B$_6$As [Pmna, No. 53] by derived from diffusion Monte Carlo on cohesion (with LDA's fixed nodes) and from the RPA on formation and cohesion (on r²SCAN's orbitals) -> RPA underestimation of the cohesive energy 0.38 eV atom⁻¹
LaAu$_8$Al$_2$ [P$\bar{1}$, No. 2] by r2SCAN -> number of electrons in occupied 3p states per Al atom 2.4, Al 3p-band center vs. E$_F$ (occupied states) -4.29 eV
YCoSi [P4/nmm, No. 129] by r2SCAN -> electric field gradient (EFG) V$_{zz}$ at silicon nuclei 0.68 ×10²¹ V/m², Si-site field-gradient asymmetry parameter 0.28
LiNO3 [R-3c, #167] by revPBE -> length of lattice vector a 4.852 Å, unit-cell parameter c 16.060 Å; vs experiment: a = 4.692, c = 15.22 Å
WMoSe$_4$ [Cmm2, No. 35] by r²SCAN+rVV10 -> electron mass parallel to the b-axis 0.63 mₑ, m$_e$* along a 0.72 mₑ, electron mass parallel to the c-axis 0.95 mₑ
C6H3N5 [P21/c] by r²SCAN+rVV10 -> ΔE$_{hull}$ 381 meV atom⁻¹, cohesive energy (E$_{coh}$) 5.27 eV atom⁻¹, volumetric mass density 1.58 g/cm3
ScInO$_3$ [R$\bar{3}$, No. 148], Sn atom occupying an In lattice site by DD-RSH-CAM -> charge-state transition level (-/+) referenced to the VBM 5.23 eV, charge-state transition level (-/+) under the CBM 0.70 eV
Si, diffusion of Si-site Sn via Si vacancies, q = -1, unpaired electrons: 1 by r2SCAN (remark: this method missed its lab check) -> barrier to long-range migration in 3D 1.46 eV